barium hexafluorosilicate (BaSiF<sub>6</sub>) [R-3m], substitutional Cr on the Si site (Cr<sub>Si</sub>)
functional: DD-RSH-CAM
E(2+/+) - E<sub>VBM</sub>: 1.19 eV
E<sub>CBM</sub> - E(2+/+): 13.27 eV
E(+/0) - E<sub>VBM</sub>: 2.00 eV
E<sub>CBM</sub> - E(+/0): 12.46 eV
E(0/-) - E<sub>VBM</sub>: 5.29 eV
E<sub>CBM</sub> - E(0/-): 9.17 eV

ordered AlSb<sub>0.5</sub>As<sub>0.5</sub> [I-42d], Sb on the Al site (Sb<sub>Al</sub>)
functional: hybrid DFT (HSE06)
E(2+/+) - E<sub>VBM</sub>: 0.66 eV
E<sub>CBM</sub> - E(2+/+): 1.17 eV
E(+/0) - E<sub>VBM</sub>: 1.06 eV
E<sub>CBM</sub> - E(+/0): 0.77 eV

CuZn<sub>2</sub>AlTe<sub>4</sub> [I-42m], substitutional Si on the Al site (Si<sub>Al</sub>)
functional: hybrid DFT (HSE06)
E(+/0) - E<sub>VBM</sub>: 1.43 eV
E<sub>CBM</sub> - E(+/0): 0.83 eV
E(0/-) - E<sub>VBM</sub>: 1.52 eV
E<sub>CBM</sub> - E(0/-): 0.74 eV

BaIn<sub>2</sub>Se<sub>4</sub> [Fddd], vacant Se site (Va<sub>Se</sub>), Wyckoff site 32h, x = 0.0, y = 0.25, z = 0.66
functional: r2SCAN+rVV10 with HSE06 band edges
remark: further charges may be stable
E(2+/0) - E<sub>VBM</sub>: 1.14 eV
E<sub>CBM</sub> - E(2+/0): 1.53 eV
E(0/-) - E<sub>VBM</sub>: 2.31 eV
E<sub>CBM</sub> - E(0/-): 0.36 eV
E(-/2-) - E<sub>VBM</sub>: 2.59 eV
E<sub>CBM</sub> - E(-/2-): 0.08 eV

Sc<sub>3</sub>Ga<sub>5</sub>O<sub>12</sub> [Ia-3d], H interstitial (H<sub>i</sub>)
functional: DD-RSH-CAM
E(+/-) - E<sub>VBM</sub>: 5.39 eV
E<sub>CBM</sub> - E(+/-): 1.36 eV

La<sub>2</sub>WO<sub>6</sub> [Pmn2<sub>1</sub>], vacant W site (Va<sub>W</sub>), Wyckoff site 2a, x = 0, y = 0.25, z = 0.52
functional: r2SCAN with HSE06 band edges
E(+/0) - E<sub>VBM</sub>: 1.39 eV
E<sub>CBM</sub> - E(+/0): 2.95 eV
E(0/-) - E<sub>VBM</sub>: 1.47 eV
E<sub>CBM</sub> - E(0/-): 2.87 eV
E(-/2-) - E<sub>VBM</sub>: 1.87 eV
E<sub>CBM</sub> - E(-/2-): 2.47 eV

indium monotelluride (InTe) [R3m], substitutional Sb on the Te site (Sb<sub>Te</sub>), Wyckoff site 3a, x = 0, y = 0, z = 0.49
functional: r2SCAN+rVV10 with HSE06 band edges
E(0/-) - E<sub>VBM</sub>: 0.03 eV
E<sub>CBM</sub> - E(0/-): 0.99 eV

marcasite-type iron diphosphide [Pnnm], substitutional Si on the P site (Si<sub>P</sub>)
functional: r2SCAN with HSE06 band edges
E(+/0) - E<sub>VBM</sub>: 0.41 eV
E<sub>CBM</sub> - E(+/0): 1.16 eV
E(0/-) - E<sub>VBM</sub>: 0.69 eV
E<sub>CBM</sub> - E(0/-): 0.88 eV

BaDy<sub>2</sub>PdO<sub>5</sub> [P4/mbm], vacant Dy site (Va<sub>Dy</sub>)
functional: r2SCAN with HSE06 band edges
remark: further charges may be stable; 4f levels left out
E(2-/3-) - E<sub>VBM</sub>: 0.96 eV
E<sub>CBM</sub> - E(2-/3-): 2.92 eV

cubic boron arsenide [F-43m], As-As pair (As<sub>B</sub>–As<sub>B</sub>)
functional: DFT (r2SCAN)
remark: at or just beyond a band edge in HSE06
E(0/-) - E<sub>VBM</sub>: 1.53 eV

YScO3 [Ibca], Y vacancy, site 8d at 0.25 0.03 0
functional: hybrid DFT (HSE06)
remark: further charges may be stable
E(2+/+) - E<sub>VBM</sub>: 0.87 eV
E<sub>CBM</sub> - E(2+/+): 4.77 eV
E(+/0) - E<sub>VBM</sub>: 1.16 eV
E<sub>CBM</sub> - E(+/0): 4.48 eV
E(0/-) - E<sub>VBM</sub>: 1.80 eV
E<sub>CBM</sub> - E(0/-): 3.84 eV

RbSmO<sub>2</sub> [R-3m], substitutional N on the O site (N<sub>O</sub>)
functional: r2SCAN with HSE06 band edges
remark: 4f levels left out
E(+/0) - E<sub>VBM</sub>: 1.46 eV
E<sub>CBM</sub> - E(+/0): 3.47 eV

Pb3ZrTi2O9 [Cm], O vacancy, site 2a at 0.12 0 0.66
functional: r2SCAN with HSE06 band edges
remark: further charges may be stable
E(2+/0) - E<sub>VBM</sub>: 2.71 eV
E<sub>CBM</sub> - E(2+/0): 0.68 eV

bismuth tetratitanate (Bi<sub>2</sub>Ti<sub>4</sub>O<sub>11</sub>) [C2/c], vacant O site (Va<sub>O</sub>), crystallographic site 8f, atomic coordinates (0.18, 0.26, 0.72)
functional: r2SCAN with HSE06 band edges
remark: further charges may be stable
E(2+/0) - E<sub>VBM</sub>: 2.68 eV
E<sub>CBM</sub> - E(2+/0): 0.91 eV

bixbyite In2O3 [Ia-3], N on O's site next to a vacancy of O
functional: hybrid DFT (HSE06)
remark: the host may rearrange around N_O–v_O(+4)
E(4+/+) - E<sub>VBM</sub>: 0.97 eV
E<sub>CBM</sub> - E(4+/+): 1.64 eV

Cd4TeSe3 [R3m], interstitial H
functional: r2SCAN+rVV10 with HSE06 band edges
E(+/0) - E<sub>VBM</sub>: 0.90 eV
E<sub>CBM</sub> - E(+/0): 0.02 eV

TmOI [P4/nmm], interstitial Tm
functional: hybrid DFT (HSE06)
remark: 4f levels left out
E(0/-) - E<sub>VBM</sub>: 3.80 eV
E<sub>CBM</sub> - E(0/-): 0.47 eV

ordered MgTe<sub>0.5</sub>Se<sub>0.5</sub> [P3m1], vacant Te site (Va<sub>Te</sub>)
functional: DD-RSH-CAM
remark: further charges may be stable
E(2+/0) - E<sub>VBM</sub>: 1.78 eV
E<sub>CBM</sub> - E(2+/0): 1.60 eV

arsenic triselenide (As<sub>2</sub>Se<sub>3</sub>) [P-1], substitutional Br on the Se site (Br<sub>Se</sub>), crystallographic site 2i, (x, y, z) = (0.32, 0.78, 0.89)
functional: hybrid DFT (HSE06)
E(+/0) - E<sub>VBM</sub>: 0.87 eV
E<sub>CBM</sub> - E(+/0): 1.03 eV
E(0/-) - E<sub>VBM</sub>: 1.23 eV
E<sub>CBM</sub> - E(0/-): 0.67 eV

post-perovskite magnesium metagermanate, Mg self-interstitial (Mg<sub>i</sub>)
functional: hybrid DFT (HSE06)
remark: further charges may be stable
E(2+/0) - E<sub>VBM</sub>: 3.80 eV
E<sub>CBM</sub> - E(2+/0): 0.93 eV

Ba<sub>5</sub>V<sub>3</sub>O<sub>12</sub>F apatite, vacant O site (Va<sub>O</sub>), crystallographic site 12i, (x, y, z) = (0.09, 0.35, 0.58)
functional: DD-RSH-CAM
remark: further charges may be stable
E(2+/+) - E<sub>VBM</sub>: 3.44 eV
E<sub>CBM</sub> - E(2+/+): 4.48 eV
E(+/0) - E<sub>VBM</sub>: 4.75 eV
E<sub>CBM</sub> - E(+/0): 3.17 eV

LiNbO3-type magnesium titanate, vacant Ti site (Va<sub>Ti</sub>)
functional: hybrid DFT (HSE06)
remark: further charges may be stable
E(0/4-) - E<sub>VBM</sub>: 2.24 eV
E<sub>CBM</sub> - E(0/4-): 2.87 eV

cesium hexafluorohafnate (Cs<sub>2</sub>HfF<sub>6</sub>) [P-3m1], substitutional Sr on the Cs site (Sr<sub>Cs</sub>)
functional: r2SCAN with HSE06 band edges
remark: further charges may be stable
E(+/0) - E<sub>VBM</sub>: 7.47 eV
E<sub>CBM</sub> - E(+/0): 2.11 eV

Ruddlesden-Popper barium orthostannate, Sn self-interstitial (Sn<sub>i</sub>)
functional: r2SCAN with HSE06 band edges
E(4+/2+) - E<sub>VBM</sub>: 1.85 eV
E<sub>CBM</sub> - E(4+/2+): 2.52 eV
E(-/2-) - E<sub>VBM</sub>: 4.02 eV